- Ge3N8Si2Zr (C2, No. 5): PBEsol unit cell volume (28 atoms) 313.9 Å³
- HfPt2Si2 (I4/mmm): MACE-MPA-0 (machine-learned potential) cell volume V 156.4 Å³, number of formula units Z 2
- B3O4F (Pc): r²SCAN+rVV10 unit cell volume (Z = 2) 166.4 Å³, volume per atom 10.40 Å³
- beta-zinc molybdate: HSE06 volume of the conventional unit cell (12 atoms) 132.0 Å³
- AlBaO5U (C2/c, No. 15): r²SCAN+U unit-cell volume (Z = 4) 510.1 Å³
- Ca3MgO (Pm-3m, No. 221): PBEsol unit cell volume (5 atoms) 119.2 Å³, volume per atom 23.84 Å³
- AgAuK4P2 (C2/m, No. 12): r²SCAN+rVV10 unit cell volume (Z = 2) 435.7 Å³
- tetragonal silver cadmium iodide (I-42m, No. 121): HSE06 cell volume (Z = 2) 559.5 Å³, volume per atom 39.97 Å³
- Cd2HgSb4Zn (Pc, No. 7): HSE06 unit cell volume 450.4 Å³, number of formula units Z 2
- CdSnGe2Te2 (R3m): PBE+D3(BJ) unit cell volume (hexagonal axes) 541.9 Å³, number of formula units Z 3
- chalcopyrite copper gallium selenide (I-42d, No. 122): LDA unit cell volume (Z = 4) 335.6 Å³
- Ho2K2S6U (C2/m, No. 12): r²SCAN+rVV10 volume of the unit cell 608.5 Å³, number of formula units Z 2, volume per atom 27.66 Å³